- GaAs:Be ([Be] = 10^20.18 cm⁻³, growth temperature 900 °C, anion share 0.6): HSE (33% exact exchange) defect energies in mass action log10 p (cm^-3) 20.16, supersaturation Δμ 0.0294 eV
- SnS, doped with 10^19 cm⁻³ Na, grown at 700 °C with anion share 1: r2SCAN log10 p (cm^-3) 20.41, common logarithm of the compensating charge per cubic centimetre 15.13, decimal logarithm of the solubility in atoms per cubic centimetre 20.73, supersaturation Δμ -0.469 eV